crystal & symmetry & method & result \\
\hline
Tl2CrHf2S6 & C2/m, #12 & DFT (r2SCAN) & hole eff. mass (b direction) 1.1 mₑ; hole mass 6° off [101] 1.6 mₑ; hole mass 6° off [10−1] 11 mₑ \\
C18H10N4O4Zn & P-1, #2 & r²SCAN+rVV10 & effective hole mass along a direction 8 degrees from the crystallographic b axis 36 mₑ \\
K2NpO4(O2) & C2/m & DFT (r2SCAN) & effective hole mass along the crystallographic c axis 1.4 mₑ; hole eff. mass (b direction) 24 mₑ \\
Rb2LiPS4 & Fddd, #70 & r²SCAN+rVV10 & hole eff. mass (b direction) 1.4 mₑ; m_h* along a 1.5 mₑ; effective hole mass along the crystallographic c axis 6.2 mₑ \\
C19H15N3OS & P2_1, #4 & r²SCAN+rVV10 & effective mass of holes at 18° to the c-axis 6.7 mₑ; hole eff. mass (b direction) 17 mₑ; hole effective mass at 18° from the a* axis 24 mₑ \\
HfHTeBr & R3m, #160 & r²SCAN+rVV10 & ab-plane hole mass 0.58 mₑ; effective hole mass along the crystallographic c axis 1.6 mₑ \\
AcSbO2Se & Cmcm & DFT (r2SCAN) & m_h* along a 0.82 mₑ; effective hole mass along the crystallographic c axis 0.89 mₑ; hole eff. mass (b direction) 3.5 mₑ \\
Na4TaNb3N8 & R-3m, #166 & DFT (r2SCAN) & ab-plane hole mass 0.28 mₑ; effective hole mass along the crystallographic c axis 16 mₑ \\
C11H12N4O7S & P1, #1 & r²SCAN+rVV10 & hole mass 5° off [110] 35 mₑ \\
Ba3Hf2O5S2 & I4/mmm, #139 & DFT (r2SCAN) & ab-plane hole mass 0.71 mₑ; effective hole mass along the crystallographic c axis 31 mₑ \\
ordered Mg0.5Cd0.5Te & P3m1, #156 & r²SCAN+rVV10 & ab-plane hole mass 0.74 mₑ; effective hole mass along the crystallographic c axis 2.1 mₑ \\
C26H26S2 & P-1, #2 & r²SCAN+rVV10 & m_h at 2° to [100] 1.1 mₑ; m_h* (2° from b*) 5.7 mₑ \\
Rb2LiCrI6 & C2/m, #12 & r²SCAN+U+rVV10 & hole eff. mass (b direction) 0.71 mₑ; hole mass 3° off [10−1] 0.94 mₑ; m* of holes at 28° from the normal to (001) 3.6 mₑ \\
Li2CeSe2S & Cmmm & DFT (r2SCAN) & m_h* along a 0.47 mₑ; hole eff. mass (b direction) 0.80 mₑ; effective hole mass along the crystallographic c axis 2.7 mₑ \\
Li2AgNiF6 & P1, #1 & r²SCAN+U & m_h* (14° from b*) 1.3 mₑ; effective mass of holes at 15° to the c-axis 5.4 mₑ; m_h at 7° to [100] 8.4 mₑ \\
TlHgSbS3 & P2_1/m, #11 & r²SCAN+rVV10 & hole mass 15° off [101] 0.48 mₑ; hole eff. mass (b direction) 0.62 mₑ; hole effective mass at 23° from the a* axis 1.3 mₑ \\
InSb2O4Cl & P4/mmm & DFT (r2SCAN) & ab-plane hole mass 0.70 mₑ; effective hole mass along the crystallographic c axis 1.1 mₑ \\
CdCN2 & R-3m, #166 & DFT (r2SCAN) & ab-plane hole mass 1.1 mₑ; effective hole mass along the crystallographic c axis 0.57 mₑ \\
Ca2NAt & P6_3/mmc, #194 & DFT (r2SCAN) & ab-plane hole mass 0.55 mₑ; effective hole mass along the crystallographic c axis 1.4 mₑ \\
Sr6TiRu2O12 & C2/m, #12 & DFT (r2SCAN) & effective hole mass along the crystallographic c axis 2.8 mₑ; hole eff. mass (b direction) 34 mₑ; m_h* (⊥ bc plane) 43 mₑ \\
Y3Ag3TiS8 & R-3m, #166 & DFT (r2SCAN) & ab-plane hole mass 0.76 mₑ; effective hole mass along the crystallographic c axis 0.61 mₑ \\
Tl2NiHfO6 & R3 & r²SCAN+U & ab-plane hole mass 2.5 mₑ; effective hole mass along the crystallographic c axis 6.5 mₑ \\
C4H6N6O & Cc, #9 & r²SCAN+rVV10 & m_h* along a 2.1 mₑ; hole eff. mass (b direction) 2.4 mₑ \\
Pb2CrF6 & P-1 & r²SCAN+U & hole mass 21° off [10−1] 30 mₑ \\
C23H32O6 & P1, #1 & r²SCAN+rVV10 & hole mass 8° off [110] 8.2 mₑ; hole mass 10° off [1−10] 24 mₑ \\
GdAuO3 & Pbcm, #57 & DFT (r2SCAN) & hole eff. mass (b direction) 1.2 mₑ; effective hole mass along the crystallographic c axis 1.4 mₑ; m_h* along a 11 mₑ \\
K3La2NdO6 & C2/m, #12 & DFT (r2SCAN) & m_h at 4° to [100] 2.7 mₑ; hole eff. mass (b direction) 2.9 mₑ; m* of holes at 4° from the normal to (001) 18 mₑ \\
C7H3NO6U & P2_1/c, #14 & r²SCAN+rVV10 & hole effective mass at 9° from the a* axis 3.1 mₑ; hole eff. mass (b direction) 7.2 mₑ; effective mass of holes at 9° to the c-axis 9.0 mₑ \\
Cs2Te2 & Pbam, #55 & r²SCAN+rVV10 & effective hole mass along the crystallographic c axis 0.37 mₑ; m_h* along a 1.8 mₑ; hole eff. mass (b direction) 2.1 mₑ \\
Cs3CeY3Se8 & R-3m, #166 & r²SCAN+rVV10 & ab-plane hole mass 0.78 mₑ; effective hole mass along the crystallographic c axis 12 mₑ \\
NpSe4Br6 & P-1, #2 & r²SCAN+rVV10 & hole mass 19° off [110] 0.93 mₑ; m* of holes at 19° from the normal to (001) 1.7 mₑ; hole mass 7° off [1−10] 5.9 mₑ \\
LiCuRhF6 & C2/c, #15 & DFT (r2SCAN) & hole eff. mass (b direction) 6.0 mₑ; m_h at 10° to [100] 12 mₑ; m* of holes at 10° from the normal to (001) 17 mₑ \\